r²SCAN with HSE06 band edges predicts that In on Si's site in Ti2Pt2SnSi in Pm (site 1b at 0.62 0.5 0.37, in the growth that favours it most) has an E_form at the VBM (q = 0) of 0.43 eV and an E_form at the VBM (q = -1) of 0.46 eV. r²SCAN with HSE06 band edges gives a Sr-site vacancy (V(Sr)) in alpha-Sr3(PO4)2 (Wyckoff 6c, x = 0, y = 0, z = 0.21, in the chemical potential limit that most favors the defect) (remark: further charges may be stable) an E_form at the VBM (q = -1) of 3.67 eV and an E_form at the VBM (q = -2) of 5.35 eV. r²SCAN with HSE06 band edges predicts that substitutional La on the Sr site (La(Sr)) in monoclinic F7 Sr1 Ta1 in No. 11 (under the most favorable growth conditions for the defect) (remark: further charges may be stable; Its formation energy is below zero at every Fermi level, so either the crystal takes up this defect in bulk, or a competing phase that would limit it isn't listed) has an E_form at the VBM (q = +1) of -6.20 eV and an E_form at the VBM (q = 0) of -0.18 eV. r²SCAN+rVV10 with HSE06 band edges gives antisite In on the Al sublattice (In(Al)) in monoclinic Al1 In1 Te3 in No. 9 (under the most favorable growth conditions for the defect) an E_form at the VBM (q = 0) of 0.04 eV and an E_form at the VBM (q = -2) of 4.04 eV. r²SCAN+rVV10 with HSE06 band edges gives a Cd-site vacancy (V(Cd)) in tetragonal Cd1 Mg1 Se4 Zn2 in No. 121 (under the most favorable growth conditions for the defect) (remark: further charges may be stable) an E_form at the VBM (q = +2) of 1.54 eV, an E_form at the VBM (q = +1) of 2.25 eV, an E_form at the VBM (q = 0) of 2.42 eV, an E_form at the VBM (q = -1) of 2.82 eV and an E_form at the VBM (q = -2) of 4.09 eV. r²SCAN with HSE06 band edges gives an O-site vacancy (V(O)) in klebelsbergite (Sb4O4(SO4)(OH)2) (Wyckoff 4a, (x, y, z) = (0.12, 0.49, 0.59), μ_i fixed by the compound's decomposition products) (remark: further charges may be stable) an E_form at the VBM (q = +2) of -2.09 eV, an E_form at the VBM (q = +1) of 0.24 eV, an E_form at the VBM (q = 0) of 2.23 eV, an E_form at the VBM (q = -1) of 5.44 eV and an E_form at the VBM (q = -2) of 8.32 eV. r²SCAN with HSE06 band edges gives V on Li's site in Li2CN2 in I4/mmm (in the growth that favours it most) an E_form at the VBM (q = +1) of 1.21 eV, an E_form at the VBM (q = 0) of 4.47 eV, an E_form at the VBM (q = -1) of 8.45 eV and an E_form at the VBM (q = -2) of 13.29 eV. r²SCAN+rVV10 with HSE06 band edges gives the Se self-interstitial (Se(i)) in tetragonal Se2 Si1 in No. 122 (under the most favorable growth conditions for the defect) (remark: further charges may be stable) an E_form at the VBM (q = +3) of 0.95 eV, an E_form at the VBM (q = +2) of 0.58 eV, an E_form at the VBM (q = +1) of 0.86 eV, an E_form at the VBM (q = 0) of 1.25 eV, an E_form at the VBM (q = -1) of 4.23 eV and an E_form at the VBM (q = -2) of 7.18 eV. r²SCAN with HSE06 band edges gives the N self-interstitial (N(i)) in monoclinic N6 Sr5 Ti2 in No. 15 (under the most favorable growth conditions for the defect) an E_form at the VBM (q = +1) of 0.65 eV, an E_form at the VBM (q = 0) of 1.32 eV, an E_form at the VBM (q = -1) of 2.94 eV, an E_form at the VBM (q = -2) of 5.99 eV and an E_form at the VBM (q = -3) of 7.38 eV. r²SCAN+rVV10 with HSE06 band edges predicts that substitutional O on the P site (O(P)) in monoclinic As1 In3 P2 in No. 9 (4a site at x = 0.38, y = 0.42, z = 0.13, growth conditions giving the lowest defect formation energy) has an E_form at the VBM (q = +1) of 0.89 eV, an E_form at the VBM (q = 0) of 1.87 eV and an E_form at the VBM (q = -1) of 3.14 eV. r²SCAN+rVV10 with HSE06 band edges predicts that interstitial H in SbAsSe3 in Pnma (in the growth that favours it most) has an E_form at the VBM (q = +1) of 0.73 eV and an E_form at the VBM (q = -1) of 2.34 eV. r²SCAN with HSE06 band edges predicts that Ge vacancy in CaGeO3 perovskite in Pnma (in the growth that favours it most) has an E_form at the VBM (q = +3) of 2.97 eV, an E_form at the VBM (q = +2) of 4.08 eV, an E_form at the VBM (q = 0) of 6.48 eV, an E_form at the VBM (q = -3) of 11.51 eV and an E_form at the VBM (q = -4) of 13.56 eV. r²SCAN+rVV10 with HSE06 band edges predicts that H at an interstitial site (H(i)) in trigonal Mo2 S3 Se1 in No. 156 (under the most favorable growth conditions for the defect) has an E_form at the VBM (q = +1) of 1.08 eV, an E_form at the VBM (q = 0) of 2.18 eV and an E_form at the VBM (q = -1) of 3.58 eV. r²SCAN with HSE06 band edges predicts that a Sn-site vacancy (V(Sn)) in kiddcreekite Cu6SnWS8 (under the most favorable growth conditions for the defect) has an E_form at the VBM (q = +2) of 1.40 eV, an E_form at the VBM (q = +1) of 1.97 eV and an E_form at the VBM (q = -2) of 5.36 eV. r²SCAN with HSE06 band edges predicts that substitutional Al on the Zn site (Al(Zn)) in triclinic O8 P2 Sn1 Sr1 Zn1 in No. 2 (under the most favorable growth conditions for the defect) has an E_form at the VBM (q = +1) of -1.57 eV, an E_form at the VBM (q = 0) of 1.38 eV and an E_form at the VBM (q = -1) of 5.82 eV. r²SCAN with HSE06 band edges predicts that substitutional C on the O site (C(O)) in orthorhombic La1 O1 S1 in No. 64 (under the most favorable growth conditions for the defect) (remark: further charges may be stable) has an E_form at the VBM (q = 0) of 6.89 eV, an E_form at the VBM (q = -1) of 7.68 eV and an E_form at the VBM (q = -2) of 9.08 eV.